hexagonal La2O2S (P-3m1), +4.5% biaxial strain in the (0001) plane, other dimensions held
functional: DFT-PBE
average electron effective mass: 1.09 m₀

cubic FeRu₂Ta (#225)
functional: DFT (r2SCAN)
crystallographic density D_x: 12.54 g/cm3
E_compound − E_competing phases: -45 meV/atom
E_coh per atom: 6.62 eV atom⁻¹
total DOS at the Fermi energy: 0.24 per eV per atom